First-principles data

According to r²SCAN+U, CuCrIrO6 (space group Cc) has a n(O 2p) per atom summed over filled states of 4.8 and a centre of gravity of the occupied O 2p states with respect to the top of the valence band of -3.82 eV. At the r²SCAN+rVV10 level, C12H22CdN4O14 (space group P-1, triclinic) shows a volume of 8.8 Å³/atom. According to DFT (r2SCAN), magnesium indium gallium oxide (MgInGaO4) (space group Imma, orthorhombic) has an average Bader volume of Mg of 4.6 Å³, an average Bader volume of In of 10.9 Å³, an average Bader volume of Ga of 9.1 Å³ and an average Bader volume of O of 13.6 Å³. According to DFT (r2SCAN), Ag8SeCl6 (space group R-3) has a convex hull distance ΔE_hull of 35 meV/atom, a crystal binding energy relative to isolated atoms of 2.73 eV/atom and a calculated density of 5.87 g/cc. According to HSE06+SOC, conduction electrons in ZnGeAsP (space group Cc, monoclinic) has a maximum S²σ/τ at room temperature of 21 ×10¹⁰ W/(m K² s), a maximum S²σ/τ at 600 K of 69 ×10¹⁰ W/(m K² s) and a maximum S²σ/τ at 900 K of 120 ×10¹⁰ W/(m K² s). According to r²SCAN+U, CuCo(SO4)2 (space group P21/c, monoclinic) has an electron DOS effective mass of 12 m_e, an effective conduction band density of states (300 K) of 1e+21 cm^-3, a separation between the lowest conduction band and the next one of the same spin of 2.14 eV, a hole effective mass of 3.6 m_e, a hole DOS mass m_dh of 4.5 m_e and a valence-band effective DOS at room temperature of 2.4e+20 cm^-3. At the DFT (r2SCAN) level, intermetallic La2Pd4Zn3Al (space group P-4m2, tetragonal) shows a volume of 19.4 Å³/atom. At the DFT-PBEsol level, TiSiC2 (space group R3m, rhombohedral) shows a theoretical band-gap energy of 0.99 eV. According to DFT (r2SCAN), sodium arsenide (NaAs) (space group P21/c, monoclinic) has a modulus of rigidity of 15.8 GPa, an elastic modulus of 39.9 GPa, a Poisson's ratio of 0.27, a calculated density of 3.47 g/cc, a hydrostatic bulk modulus of 28.4 GPa and a universal anisotropy index A^U of 0.29. According to r²SCAN+U+rVV10, CoBr2·4H2O (space group P21/c, monoclinic) has a pressure coefficient of the band gap dE_g/dP of -50.5 meV/GPa, a theoretical dE_g/d ln V of 0.92 eV, a theoretical direct-gap volume deformation potential a_V of 0.65 eV, a d ln M/d ln V of -0.01 and a hydrostatic bulk modulus of 18.3 GPa. At the r²SCAN+U+rVV10 level, NiMn5O12 (space group C2/m) shows a nearest-neighbour Ni–O distance of 1.87 Å and a nearest-neighbour Mn–O distance of 1.90 Å. At the hybrid DFT (HSE06) level, the (201) surface of stibnite Sb2S3 (space group Pnma) (ending in S over 2 Sb, from the bulk band edges) shows a surface electron affinity of 3.93 eV.